Simulation summary

Compound  Symmetry  Theory  Remark  Result
Sc₃Lu₃Gd₁₀O₂₄  R3, No. 146  r2SCAN  the magnetic order is undecided  M_tot per f.u. 14.0 μ_B
ZnSbO₂Cl  P2₁/c, No. 14  r²SCAN+rVV10  -  net moment 0.00 μB/formula unit
Ru₃TiBa₄O₁₂  R-3m, No. 166  r2SCAN  -  M_tot per f.u. 0.00 μ_B
cubic perovskite RbHgF3  Pm-3m  r²SCAN+rVV10  -  net moment 0.00 μB/formula unit
AuV₃C  Pm-3m, No. 221  r2SCAN  -  net moment 0.00 μB/formula unit
Co₆UGe₆  P6/mmm, No. 191  r2SCAN  -  total moment μ_tot 2.9 μB per formula unit
NiFe₃B₄  Imm2, No. 44  PBE  another spin order may be lower  net moment 3.55 μB/formula unit
AgPtPd₂  R-3m, No. 166  rev-vdW-DF2  -  total spin moment per formula unit 0.00 μB